First-principles data

compound & symmetry & functional & result \\
\hline
Mg2Rh5PdB2 & P4/mbm & r2SCAN meta-GGA & quadrupole coupling size (Pd) 59.6 MHz; highest NQR line (Pd) 17.9 MHz; field gradient Vzz (B) 0.52 ×10²¹ V/m²; field gradient's asymmetry (B) 0.42; quadrupole coupling size (B) 0.509 MHz; highest NQR line (B) 0.262 MHz \\
Zn₂VO(PO₄)₂ & No. 108 & r2SCAN+U & quadrupole coupling size (V) 8.53 MHz; highest NQR line (V) 1.83 MHz; field gradient Vzz (P) -2.19 ×10²¹ V/m²; field gradient's asymmetry (P) 0.51 \\
barium manganese carbonate (BaMn(CO₃)₂) & No. 148 & r2SCAN+U & quadrupole coupling size (O) 7.62 MHz; highest NQR line (O) 2.02 MHz \\
magnesium indium nitride MgIn₂N₂ & No. 166 & r2SCAN meta-GGA & quadrupole coupling size (In) 207 MHz; highest NQR line (In) 34.6 MHz; field gradient Vzz (N) 0.156 ×10²¹ V/m²; field gradient's asymmetry (N) 0.00; quadrupole coupling size (N) 0.077 MHz; highest NQR line (N) 0.058 MHz \\
CsNaGeF6 & Pbcm & r2SCAN meta-GGA & quadrupole coupling size (Na) 0.808 MHz; highest NQR line (Na) 0.460 MHz; field gradient Vzz (Ge) -1.66 ×10²¹ V/m²; field gradient's asymmetry (Ge) 0.57; quadrupole coupling size (Ge) 7.85 MHz; highest NQR line (Ge) 1.27 MHz \\
PuHBr₂ & No. 194 & r2SCAN+rVV10 & quadrupole coupling size (Br) 33.0 MHz; highest NQR line (Br) 16.6 MHz \\
CaNiZn intermetallic & No. 62 & r2SCAN meta-GGA & quadrupole coupling size (Ni) 6.68 MHz; highest NQR line (Ni) 3.53 MHz; field gradient Vzz (Zn) 2.62 ×10²¹ V/m²; field gradient's asymmetry (Zn) 0.43; quadrupole coupling size (Zn) 7.72 MHz; highest NQR line (Zn) 2.24 MHz \\
Ba₂Mg₂Zn₁₅ intermetallic & No. 166 & r2SCAN meta-GGA & quadrupole coupling size (Mg) 2.08 MHz; highest NQR line (Mg) 0.623 MHz \\
MgTa2Co2 & P4/mbm & r2SCAN meta-GGA & quadrupole coupling size (Ta) 1658 MHz; highest NQR line (Ta) 354 MHz; field gradient Vzz (Co) 4.64 ×10²¹ V/m²; field gradient's asymmetry (Co) 0.02; quadrupole coupling size (Co) 47.1 MHz; highest NQR line (Co) 10.1 MHz \\
LaRu₂Sn₂ intermetallic & No. 139 & r2SCAN meta-GGA & quadrupole coupling size (Ru) 17.8 MHz; highest NQR line (Ru) 5.34 MHz; field gradient Vzz (Sn) 12.0 ×10²¹ V/m²; field gradient's asymmetry (Sn) 0.00 \\
Sc₅ZrIn₂ intermetallic & No. 55 & r2SCAN meta-GGA & quadrupole coupling size (In) 15.5 MHz; highest NQR line (In) 2.58 MHz \\
strontium zinc hafnium nitride SrZnHf₂N₄ & No. 63 & r2SCAN meta-GGA & quadrupole coupling size (Zn) 8.98 MHz; highest NQR line (Zn) 2.52 MHz; field gradient Vzz (Hf) 8.29 ×10²¹ V/m²; field gradient's asymmetry (Hf) 0.41; quadrupole coupling size (Hf) 676 MHz; highest NQR line (Hf) 142 MHz \\
Ti₃Ni₂IrAl₃ intermetallic & No. 189 & r2SCAN meta-GGA & quadrupole coupling size (Ni) 15.6 MHz; highest NQR line (Ni) 7.81 MHz; field gradient Vzz (Al) 1.90 ×10²¹ V/m²; field gradient's asymmetry (Al) 0.77; quadrupole coupling size (Al) 6.73 MHz; highest NQR line (Al) 1.85 MHz \\
Cu₄ZnFeGe₂S₈ & No. 38 & r2SCAN meta-GGA & quadrupole coupling size (Zn) 6.76 MHz; highest NQR line (Zn) 2.03 MHz; field gradient Vzz (Fe) -10.9 ×10²¹ V/m²; field gradient's asymmetry (Fe) 0.02 \\
Zr₂Cu₂Au intermetallic & No. 127 & r2SCAN meta-GGA & quadrupole coupling size (Cu) 12.3 MHz; highest NQR line (Cu) 6.48 MHz \\
Na₂RuH₂F₈ & No. 12 & r2SCAN meta-GGA & quadrupole coupling size (Ru) 250 MHz; highest NQR line (Ru) 72.8 MHz; field gradient Vzz (H) 3.22 ×10²¹ V/m²; field gradient's asymmetry (H) 0.00; quadrupole coupling size (H) 0.223 MHz; highest NQR line (H) 0.167 MHz \\